r²SCAN+rVV10 run on tetragonal ScZrSb2 [I41/amd, #141] finished: Drude plasma frequency = 3.85 eV, rms band velocity at the Fermi level = 5.37 ×10⁵ m/s, resistivity–mean free path product (ρλ) = 19.0 ×10⁻¹⁶ Ω m², ω_p,min = 2.96 eV, Drude plasma energy (maximum over directions) = 4.23 eV, ρ_0λ along the best axis = 16.3 ×10⁻¹⁶ Ω m²
r2SCAN meta-GGA run on trigonal LaAl2C2 [P-3m1, #164] finished: imaginary part of the interband dielectric function at 0.5 eV = 0.00, imaginary part of the interband dielectric function at 0.75 eV = 0.06, imaginary part of the interband dielectric function at 1 eV = 0.39, imaginary part of the interband dielectric function at 1.25 eV = 1.9, imaginary part of the interband dielectric function at 1.5 eV = 4.5, imaginary part of the interband dielectric function at 2 eV = 5.4
MACE-MPA-0 (machine-learned potential) run on tetragonal In5GaP2As4 [P4mm, #99], at p = 3 GPa finished: cell volume per atom = 21.2 Å³/atom
r2SCAN meta-GGA run on orthorhombic Zr3Ru4Al [Pmmm, #47] finished: imaginary part of the interband dielectric function at 3 eV = 22, imaginary part of the interband dielectric function at 5 eV = 14
HSE06 hybrid DFT run on orthorhombic Bi4Cu4S9 [Pnma, #62], O substituting for S (OS), 4c site (0.03, 0.25, 0.88) finished: (0/2-) charge transition level above the VBM = 1.34 eV, (0/2-) charge transition level below the CBM = 0.21 eV
r2SCAN meta-GGA run on Si31O60(AsO4) [C2] finished: D_calc = 2.37 g cm⁻³, signed distance to the hull of all other phases (positive above) = 25 meV per atom, energy of cohesion = 6.37 eV atom⁻¹
r²SCAN+SOC run on chalcopyrite CdSnSb2 (remark: The undoped crystal's own electrons and holes change the coefficient by 10 μV/K or more up to 10¹⁹ per cm³ at 300 K, up to 10¹⁹ at 600 K and up to 10²⁰ at 900 K, and the second set's often at heavier doping and lower temperature too. Those values, of which some even have their sign reversed, hang on the gap, and on giving electrons and holes the same relaxation time. r2SCAN usually makes a gap too narrow) finished: intrinsic carrier concentration at 300 K = 5.7e+17 cm⁻³, intrinsic carrier concentration at 600 K = 2.8e+18 cm⁻³, intrinsic carrier concentration at 900 K = 1e+19 cm⁻³
r²SCAN+SOC run on tetragonal ErMn2Si2 [I4/mmm, #139], (100)-oriented surface, 3.8 Å thick layer finished: magnetization M = 1.92 Bohr magnetons per atom
HLE17 run on rhombohedral Sr2MnBr6 [R-3, #148], constrained to the Ca2MnBr6 lattice finished: highest spin magnetic moment among all atomic sites = 4.583 Bohr magnetons
r²SCAN+rVV10 run on film of AuI(001) [P42/ncm] on AlSb(110) [F-43m], lattice match 2 finished: interface separation energy = 0.210 J/m², shortest distance across the interface = 3.88 Å, interface dipole potential = -0.207 eV
r²SCAN+rVV10 with HSE06 band edges run on R-3m Sr3P2O8(0001) on P-3m1 La2O3(0001) finished: barrier height for holes going from Sr3P2O8 to La2O3 = -0.86 eV, barrier height for electrons going from La2O3 to Sr3P2O8 = 1.40 eV
r2SCAN meta-GGA run on NaYSeTe [I212121] (remark: doubtful: it relaxed to a cell whose proportions differ from the given one's by over 8%) finished: enthalpy of formation = -1.52 eV atom⁻¹
r2SCAN meta-GGA run on thallium iridate pyrochlore, (110)-oriented surface finished: surface formation energy = 1.28 J/m²
r2SCAN meta-GGA run on brownmillerite barium indate finished: orientation-averaged linear expansion coefficient α(300 K) = 9.8 ×10⁻⁶ K⁻¹, average linear CTE (300–1000 K) = 10.9 ×10⁻⁶ K⁻¹, direction-averaged linear thermal expansivity at 300 K from a full quasi-harmonic calculation = 10.3 ×10⁻⁶ K⁻¹, Grüneisen parameter γ at 300 K = 1.42, thermal pressure coefficient γ_V at 300 K = 3.0 MPa/K, relative volume increase due to zero-point motion = 0.63 % of volume
r2SCAN meta-GGA run on double perovskite Ca2ScSbO6 finished: r2SCAN Boltzmann-transport lattice thermal conductivity κ_l along the best-conducting direction at 300 K = 7.39 W/mK
HSE06 hybrid DFT run on AgC6F5 [Cmcm], C vacancy, site 4c at 0 0.4 0.25 (remark: further charges may be stable) finished: (0/1-) charge transition level above the VBM = 2.17 eV, (0/1-) charge transition level below the CBM = 1.82 eV, (1-/2-) charge transition level above the VBM = 3.60 eV, (1-/2-) charge transition level below the CBM = 0.40 eV